{"formula": "trigonal BaMg2As2(0001)/orthorhombic La2TiO5(001) interface", "xc": "r2SCAN+rVV10 with HSE06 band edges", "valence band step from La2TiO5 to BaMg2As2 [eV]": 3.15, "conduction band step from La2TiO5 to BaMg2As2 [eV]": -0.37}
{"formula": "tetragonal SnO2(101)/monoclinic ZrO2(110) interface", "xc": "r2SCAN+rVV10 with HSE06 band edges", "valence band step from ZrO2 to SnO2 [eV]": -0.178, "conduction band step from ZrO2 to SnO2 [eV]": -2.53}
{"formula": "zinc-blende AgI(110)/cubic ScAuSn(110) interface", "xc": "r2SCAN+rVV10 with HSE06 band edges", "valence band step from ScAuSn to AgI [eV]": -1.82, "conduction band step from ScAuSn to AgI [eV]": 0.306}
{"formula": "B1 KF(100)/cubic SrTiO3(100) interface", "xc": "r2SCAN+rVV10 with HSE06 band edges", "valence band step from SrTiO3 to KF [eV]": -2.93, "conduction band step from SrTiO3 to KF [eV]": 2.14}
{"formula": "cubic LiCl(100)/rhombohedral LiCoO2(10-14) interface", "xc": "r2SCAN+rVV10 with HSE06 band edges", "valence band step from LiCoO2 to LiCl [eV]": -1.27, "conduction band step from LiCoO2 to LiCl [eV]": 2.37}
{"formula": "tetragonal Rb2CaH4(001)/monoclinic B4C(010) interface", "xc": "r2SCAN+rVV10 with HSE06 band edges", "valence band step from B4C to Rb2CaH4 [eV]": -1.55, "conduction band step from B4C to Rb2CaH4 [eV]": -0.91}
{"formula": "monoclinic AlNbO4(20-1)/trigonal La2O3(01-11) interface", "xc": "r2SCAN+rVV10 with HSE06 band edges", "valence band step from La2O3 to AlNbO4 [eV]": -0.20, "conduction band step from La2O3 to AlNbO4 [eV]": -0.35}
{"formula": "cubic Cu3VS4(110)/B3 AlSb(110) interface", "xc": "r2SCAN+rVV10 with HSE06 band edges", "valence band step from AlSb to Cu3VS4 [eV]": -0.837, "conduction band step from AlSb to Cu3VS4 [eV]": -0.389}
{"formula": "cubic La2Hf2O7(110)/orthorhombic LaGaO3(001) interface", "xc": "r2SCAN+rVV10 with HSE06 band edges", "valence band step from LaGaO3 to La2Hf2O7 [eV]": 0.14, "conduction band step from LaGaO3 to La2Hf2O7 [eV]": 0.54}
{"formula": "hexagonal MoSe2(0001)/4H-CdBr2(0001) [4H polytype] interface", "xc": "r2SCAN+rVV10 with HSE06 band edges", "valence band step from CdBr2 to MoSe2 [eV]": 2.30, "conduction band step from CdBr2 to MoSe2 [eV]": -0.190}
{"formula": "rhombohedral RbNdSe2(0001)/cubic Si(111) interface, coincidence cell 2", "xc": "r2SCAN+rVV10 with HSE06 band edges", "remark": "4f levels left out", "valence band step from Si to RbNdSe2 [eV]": 0.415, "conduction band step from Si to RbNdSe2 [eV]": 1.81}
{"formula": "F-43m BN(110) on I-42m Cu2CdGeTe4(110)", "xc": "r2SCAN+rVV10 with HSE06 band edges", "valence band step from Cu2CdGeTe4 to BN [eV]": -2.51, "conduction band step from Cu2CdGeTe4 to BN [eV]": 2.76}